DFT results

compound, symmetry, method, "C_V,m at 50 K [J/(mol K)]", "C_V,m at 100 K [J/(mol K)]", "C_V,m at 200 K [J/(mol K)]", "C_V,m at 298 K [J/(mol K)]", "C_V,m at 600 K [J/(mol K)]", "C_V,m at 1000 K [J/(mol K)]"
Ba3BrInSe4, "I4/mcm, tetragonal", r²SCAN+rVV10, 124.2, 182.7, 211.5, 218.7, 223.2, 224.1
AlCaO6ScSi, "P2_1/c, monoclinic", r²SCAN, 15, 58, 129, 171, 222, 238
HoTaO4, P2/c, r²SCAN, 19.2, 49.2, 90.6, 113.4, 138.0, 145.2
Mg3NiO4, "Pm-3m, cubic", r²SCAN+U, 5.6, 37.6, 112.0, 150.4, 184.8, 194.4
Li3O4U, "I4/mmm, tetragonal", r²SCAN+U, 22.4, 68.8, 132.8, 161.6, 188.0, 195.2
double perovskite IrLuO6Sr2, -, r²SCAN, 45, 104, 173, 205, 236, 244
CrLa3O6S3W, "P6_3/m, hexagonal", r²SCAN, 56, 140, 241, 287, 330, 342
AlMgS7Y3, "P6_3, hexagonal", r²SCAN, 55, 146, 238, 268, 290, 296
Ca4Mn2O7, "Cmce, orthorhombic", r²SCAN+U, 34, 109, 212, 260, 306, 317
IrSc2, "Fd-3m, cubic", r²SCAN, 24.3, 48.9, 66.0, 70.5, 73.8, 74.4
AlSc2, "P6_3/mmc, hexagonal", r²SCAN, 15.6, 42.0, 63.3, 69.3, 73.5, 74.4
AlLa3O, "Pm-3m, cubic", r²SCAN+rVV10, 47.5, 83.0, 108.5, 116.5, 122.5, 124.0
Nb3S4, "P6_3/m, hexagonal", r²SCAN, 25.9, 74.2, 132.3, 153.3, 168.7, 172.2
Cu2MgS4Si, "I-42m, tetragonal", r²SCAN, 43.2, 92.8, 150.4, 173.6, 192.0, 196.8
AlNi2SbZr2, "I-42d, tetragonal", r²SCAN, 27.0, 81.0, 125.4, 138.0, 146.4, 148.8
AuBaFS, "Cmme, orthorhombic", r²SCAN, 38.8, 66.0, 87.6, 93.6, 98.0, 99.2
ErFS, "P4/nmm, tetragonal", r²SCAN, 13.8, 36.0, 59.4, 67.2, 72.9, 74.1
BeCdSe2, "I-42d, tetragonal", r²SCAN, 29.6, 56.0, 79.6, 88.8, 96.8, 98.8
SrCu(SO4)2, P-1, r²SCAN, 44, 98, 160, 198, 258, 282
O3-NaO2Rh, -, r²SCAN, 6.4, 26.8, 60.0, 77.2, 93.2, 97.2
NiO10Te2V2, "P-1, triclinic", r²SCAN+U, 39, 112, 219, 278, 342, 362
B2H8Pu, "R-3m, rhombohedral", r²SCAN, 23, 46, 86, 112, 173, 217
Cu2P2Zr, "P-3m1, trigonal", r²SCAN, 27.0, 65.5, 100.5, 112.5, 121.5, 123.5
Ba2CrO6Sb, "Fm-3m, cubic", r²SCAN+U, 30, 90, 167, 202, 235, 244
barium orthogermanate (Ba2GeO4), "P2_1/c, monoclinic", r²SCAN, 44.1, 85.4, 123.9, 143.5, 164.5, 170.8
YMn2Si2, I4/mmm, r²SCAN, 15.0, 53.0, 95.0, 109.5, 120.5, 123.0
F4SnZn, "P1, triclinic", r²SCAN, 36.6, 76.2, 117.6, 132.6, 145.2, 148.2
I2O15S4, "P1, triclinic", r²SCAN+rVV10, 86, 164, 271, 342, 449, 491
As2Ba2Ca2O, "I4/mmm, tetragonal", r²SCAN+rVV10, 62.3, 116.2, 153.3, 163.8, 171.5, 173.6
CdMg2Se4Zn, "I-42m, tetragonal", r²SCAN+rVV10, 67.2, 126.4, 173.6, 186.4, 196.0, 198.4
Ba2CuO8PtY2, "Pnma, orthorhombic", r²SCAN, 56, 140, 244, 290, 332, 343
CoF8Ni3, "C222, orthorhombic", r²SCAN+U, 37, 109, 210, 252, 287, 294